Simulation summary

Calculations on monoclinic Sc₂Ag₅F₁₂ (C2/m) with r2SCAN meta-GGA yield an electron effective mass me* along the b direction of 26 mₑ.

Calculations on YCuW2O8 (P-1) with r2SCAN meta-GGA yield an αe of 3.33, an e⁻ polaron binding energy of 180 meV, a polaronic electron mass of 3.9 mₑ, a Fröhlich electron-phonon coupling parameter for holes of 4.36, a polaron binding energy Ep (holes) of 241 meV and a polaronic hole mass of 9.5 mₑ.

With AMSET without the carriers' screening of phonons (r2SCAN's bands fitted to HSE06's, with spin-orbit coupling), we obtain for orthorhombic InZn₂PN₄ (Pmn2₁) a μn at 900 K from AMSET of 31 cm²/(V s), a peak n-type thermoelectric power factor S²σ at 900 K from AMSET of 4.0 μW/(cm K²), an n-type Seebeck coefficient S (10¹⁹ cm⁻³, 900 K, AMSET) of -263 μV K⁻¹, a maximum n-type thermoelectric figure of merit at 900 K for an assumed κL of 0.29, an AMSET-calculated n-type mobility at 900 K along the axis with the second-highest mobility of 30 cm²/(V s) and an intrinsic electron–polar-phonon scattering rate at 900 K of 169.4 per ps.

With r2SCAN meta-GGA, we obtain for LuCd2 (P6/mmm) an average Lu Bader charge of 1.42 e and an average Cd Bader charge of -0.71 e.

With r2SCAN meta-GGA, we obtain for hexagonal AlGaLa (P-6m2) a bare intraband plasma frequency ħω_p of 3.77 eV, a minimum unscreened plasma energy over polarizations of 3.33 eV, a lowest plasmon energy of 12.78 eV, a solar absorptance αs (opaque) of 51 %, a VLT (10 nm film) of 28 % and a hyperbolic spectral bandwidth Δ(ħω) of 0.00 eV.

With r2SCAN meta-GGA, we obtain for tetragonal PdSrGe (I4₁md) a ⟨V_Bader⟩(Sr) of 19.4 Å³, a ⟨V_Bader⟩(Pd) of 27.0 Å³ and a ⟨V_Bader⟩(Ge) of 25.7 Å³.

Calculations on Y6RhZn (C2/m) with r2SCAN meta-GGA yield a DOS near EF (about ±0.4 eV) of 1.163 states/eV per atom.

Calculations on tetragonal CrMo₄V₄ (I4/mmm) with r2SCAN meta-GGA yield an ε″ (interband, 3 eV) of 24 and an ε″ (interband, 5 eV) of 13.

Calculations on monoclinic HfSc₂Sr₃As₆ (C2/m) with r2SCAN+rVV10 yield a (ρλ)_max (worst transport axis) of 40.4 ×10⁻¹⁶ Ω m².

Calculations on tetragonal CuSrTeF (P4/nmm) (+2.4% uniaxial strain along [100]) with DFT (PBEsol) yield a lowest ω_opt(Γ) (< 0 if imaginary) of -27.50 1/cm.

Calculations on orthorhombic Pb₄Mg₂S₅Se (Pmm2) with DFT (PBEsol) (remark: doubtful) yield a mean clamped-ion dielectric constant of 12.42 and an isotropically averaged refractive index n(λ → ∞) of 3.524.

With r2SCAN+rVV10, we obtain for the tetragonal Nb₅Se₂(001) surface (I4/mmm) (Se termination above Nb) a vacuum work function of 4.14 eV.

Calculations on Na vacancy in Na2PdO2 (Immm) (in the growth that favours it most) with r2SCAN with HSE06 band edges (remark: further charges may be stable) yield an E_f(q = 0, EF = E_VBM) of 1.17 eV and an E_f(q = -1, EF = E_VBM) of 1.96 eV.

Calculations on tetragonal Rh₆TiHf (P4/mmm) (+1.2% biaxial strain in the (001) plane) with r2SCAN meta-GGA yield a strain along the (001) plane normal of -1.182 %.

With HSE06 hybrid DFT, we obtain for orthorhombic HgAg₂SiSeS₃ (Pmn2₁) a computed electronic band gap of 1.39 eV.

Calculations on an antimony substitutional on tellurium (Sb_Te) in rhombohedral InGeTe₃ (R-3) with HSE06 hybrid DFT yield a (+1/-1) defect level above the top of the valence band of 0.69 eV and a (+1/-1) defect level below the bottom of the conduction band of 0.45 eV.